| formula | symmetry | method | result |
|---|---|---|---|
| Ga4As3Bi | P-43m | r²SCAN | unit cell volume (8 atoms) 199.2 Å³ |
| Al2AsSb | R3m, No. 160 | r²SCAN | unit cell volume (hexagonal axes, 12 atoms) 313.5 Å³ |
| Sn3Si2 | Imma | GFN1-xTB (tight binding) | unit cell volume 566.1 Å³; number of formula units Z 4 |
| CdSiN2 | I-42d, No. 122 | PET-MAD-S 1.6 (machine-learned potential) | unit cell volume (16 atoms) 188.1 Å³ |
| Cd2SnS2Se | Imm2, No. 44 | PBEsol | unit cell volume 262.7 Å³; number of atoms in the cell 12 |
| Cs2Al2As2O7 | Imm2 | r²SCAN+rVV10 | unit cell volume (26 atoms) 481.8 Å³ |
| C6Cl4S4 | P2_1/c, No. 14 | PET-MAD-S 1.6+D3(BJ) (machine-learned potential) | unit cell volume 555.9 Å³; number of formula units Z 2; volume per atom 19.86 Å³ |
| Ca2Sn3O8 | C2/m, No. 12 | r²SCAN | unit cell volume (Z = 2) 360.4 Å³ |
| NaTlMg2F6 | P4/mmm, No. 123 | r²SCAN | unit cell volume 126.6 Å³; number of formula units Z 1 |
| SrPdF6 | R-3m | r²SCAN | unit cell volume (hexagonal axes, 24 atoms) 313.4 Å³ |
| In3Al2P3As2 | R3m, No. 160 | PET-MAD-S 1.6 (machine-learned potential) | unit cell volume (hexagonal axes) 737.9 Å³; number of formula units Z 3 |
| NbMoC2 | P-6m2, No. 187 | HSEsol | unit cell volume (Z = 1) 42.23 Å³ |
| β-HfNBr | - | rVV10 | unit cell volume (hexagonal axes) 339.2 Å³; number of atoms in the cell 18 |
| LiVSiO5 | P21/m | r²SCAN+U | unit cell volume 180.0 Å³; number of atoms in the cell 16 |
| SiSn | P6_3mc, No. 186 | optB88-vdW | unit cell volume 114.1 Å³; number of formula units Z 2 |
| BaSbO2I | Cmcm, No. 63 | r²SCAN+rVV10 | unit cell volume (20 atoms) 483.0 Å³; volume per atom 24.15 Å³ |
| La2Cu5PdAl | Cm, No. 8 | PBEsol | unit cell volume 307.5 Å³; number of formula units Z 2; volume per atom 17.09 Å³ |
| Ga2PSb | P-4m2, No. 115 | PET-MAD-S 1.6 (machine-learned potential) | unit cell volume 97.29 Å³; number of formula units Z 1 |
| Ni4BC | P4/mmm | PET-OMat-S (machine-learned potential) | unit cell volume (Z = 1) 55.86 Å³ |
| CrO3 | Ama2, No. 40 | PBE+D3(BJ) | unit cell volume (16 atoms) 233.1 Å³; volume per atom 14.57 Å³ |
| B2 CoAl | - | PBEsol | unit cell volume (2 atoms) 22.66 Å³ |
| ThRhSi | I4_1md, No. 109 | r²SCAN | unit cell volume 250.2 Å³; number of formula units Z 4 |
| Zn3Al2GeSe8 | P-4, No. 81 | r²SCAN+rVV10 | unit cell volume (14 atoms) 329.4 Å³; volume per atom 23.53 Å³ |
| CuC2NH2Br | P-1 | rVV10 | unit cell volume (14 atoms) 190.7 Å³ |